r²SCAN+U+rVV10 predicts that MoC3OS2Cl7 in Pc has a unit cell volume of 621.3 Å³, a number of formula units Z of 2 and a volume per atom of 22.19 Å³. r²SCAN+D3(BJ) predicts that Bi2SSeTe in Pm has a volume of the unit cell of 301.2 Å³ and a number of formula units Z of 2. PET-MAD-S 1.6 (machine-learned potential) predicts that In4AsPSb2 in Pm has a unit-cell volume of 245.7 Å³ and a number of atoms in the cell of 8. r2SCAN gives CSi11 in R3 a unit cell volume (hexagonal axes, 36 atoms) of 652.2 Å³. PBEsol predicts that Cd2SSe in I-42d has a cell volume V of 421.5 Å³ and a number of formula units Z of 4. r2SCAN predicts that TiAl2 in Cmmm has a unit cell volume of 188.3 Å³ and a number of formula units Z of 4. OFR2 gives silver indium ditelluride (AgInTe2) in P3m1 a volume of the conventional unit cell (Z = 1) of 133.2 Å³. HSE12s gives In2Ga2NSb3 in R-3m a conventional cell volume (hexagonal axes, Z = 3) of 516.5 Å³. PBE+D3(BJ) gives AgP2BiSe6 in R-3 a unit-cell volume (hexagonal axes, Z = 6) of 1485 Å³ and a volume per atom of 24.75 Å³. PBEsol gives ordered ZnTe0.5S0.5 in P4/mmm a unit cell volume of 78.06 Å³ and a number of atoms in the cell of 4. PBEsol gives Sc4PAsBi2 in P2/m a unit cell volume of 178.5 Å³, a number of formula units Z of 1 and a volume per atom of 22.31 Å³. PBE predicts that Cr2TiO4F2 in P42/mnm has a unit cell volume of 191.3 Å³ and a number of formula units Z of 2.